Computed values

We ran BEEF-vdW on AlHfN (P4/nmm, No. 129) and found that its volume of the conventional unit cell is 81.28 Å³ and its number of atoms in the cell is 6. We ran DFT (PBEsol) on Al₃FeSc₄ (P4/mmm, No. 123) and found that its cell volume V is 141.8 Å³ and its number of formula units Z is 1.